Simulation summary

When Pb₅Mg₂S₄Se₃ (space group #160) is calculated with PET-OMat-S (machine-learned potential), the volume of the unit cell (hexagonal axes, 42 atoms) is 1076 Å³. We ran Vashishta (force field) on SiO₂ (space group #46) and found that its volume of the unit cell is 411.0 Å³ and its number of formula units Z is 8. When Ni₅Zn (space group #65) is calculated with DFT (PBEsol), the volume of the unit cell (Z = 2) is 128.4 Å³. When CsCl-type AlRh is calculated with RPBE, the volume of the unit cell is 27.53 Å³ and the number of atoms in the cell is 2. When B2 YMg (space group #221) is calculated with PET-OMAD-S (machine-learned potential), the volume of the unit cell (Z = 1) is 53.06 Å³. We ran r2SCAN+D3(BJ) on Sn₃Cu₂Au (space group #8) and found that its volume of the unit cell (24 atoms) is 472.9 Å³. When NiFe₃Co₄ (space group #115) is calculated with MEAM (force field), the volume of the unit cell (8 atoms) is 91.01 Å³. When RuHf₁₁N₁₆ (space group #3) is calculated with r2SCANh, the volume of the unit cell is 303.0 Å³ and the number of atoms in the cell is 28. When Nb₂HfN₃ (space group #139) is calculated with DFT-LDA, the volume of the unit cell (12 atoms) is 126.9 Å³. When C₁₈H₈B₂N₄O₄ (space group #2) is calculated with HSE06+D3(BJ), the volume of the unit cell is 411.4 Å³ and the number of atoms in the cell is 36. When Cs2NiCl5 (space group I4mm) is calculated with r2SCAN50, the volume of the unit cell is 531.4 Å³, the number of atoms in the cell is 16 and the volume per atom is 33.21 Å³. We ran PET-OMat-S (machine-learned potential) on Y₃La₃P₂As₄ (space group #5) and found that its volume of the unit cell (24 atoms) is 636.7 Å³. We ran DFT (r2SCAN) on Zr6AuIn (space group Pm-3) and found that its volume of the unit cell (8 atoms) is 172.4 Å³. We ran MACE-MPA-0 (machine-learned potential) on spinel In₂CdSe₄ and found that its volume of the unit cell (Z = 8) is 1545 Å³. When SnTi₂Sc (space group #63) is calculated with DFT (PBEsol), the volume of the unit cell is 318.1 Å³ and the number of formula units Z is 4. We ran r2SCAN+U on CuAl2O4 (space group I41/amd) and found that its volume of the unit cell is 261.5 Å³ and its number of formula units Z is 4. When tetradymite-type Sb₂Te₂Se is calculated with vdW-DF3-opt2, the volume of the unit cell (hexagonal axes, Z = 3) is 460.1 Å³. When YTlS₂ (space group #166) is calculated with PET-OMAD-S (machine-learned potential), the volume of the unit cell (hexagonal axes, 12 atoms) is 300.4 Å³. We ran DFT (r2SCAN) on CrTi2F9 (space group P-3m1) and found that its volume of the unit cell is 175.3 Å³ and its number of formula units Z is 1. When GaZn₂Tb₃ (space group #164) is calculated with DFT (r2SCAN), the volume of the unit cell is 136.3 Å³ and the number of formula units Z is 1. When InPd₂Sr (space group #59) is calculated with DFT (r2SCAN), the volume of the unit cell (Z = 2) is 191.4 Å³. We ran DFT (r2SCAN) on Ag₂Lu (space group #191) and found that its volume of the unit cell is 62.56 Å³ and its number of atoms in the cell is 3. We ran TM on SnCuZr (space group #187) and found that its volume of the unit cell is 110.5 Å³ and its number of formula units Z is 2. When Al₂GaInO₆ (space group #8) is calculated with DFT (PBE), the volume of the unit cell is 223.3 Å³ and the number of atoms in the cell is 20. When AuTa₅ (space group #65) is calculated with hybrid DFT (HSE06), the volume of the unit cell is 213.2 Å³, the number of atoms in the cell is 12 and the volume per atom is 17.77 Å³. We ran DFT (PBEsol) on K₃SbTe₄ (space group #217) and found that its volume of the unit cell (Z = 2) is 592.8 Å³. When Ge₃PO₄F₃ (space group #146) is calculated with DFT (r2SCAN), the volume of the unit cell (hexagonal axes) is 531.6 Å³ and the number of atoms in the cell is 33. When defect chalcopyrite CdAl2S4 (space group I-4) is calculated with DFT (r2SCAN), the volume of the unit cell is 318.4 Å³, the number of atoms in the cell is 14 and the volume per atom is 22.74 Å³. When NaPOS2 (space group P21) is calculated with r2SCAN+rVV10, the volume of the unit cell (10 atoms) is 209.7 Å³. We ran DFT (r2SCAN) on FeLiP (space group #129) and found that its volume of the unit cell is 78.72 Å³ and its number of formula units Z is 2. When BaZnAl4Si2 (space group P4/mmm) is calculated with DFT (r2SCAN), the volume of the unit cell (Z = 1) is 167.4 Å³. When V₂O₅ (space group #14) is calculated with r2SCAN+rVV10, the volume of the unit cell (Z = 4) is 341.6 Å³ and the volume per atom is 12.20 Å³.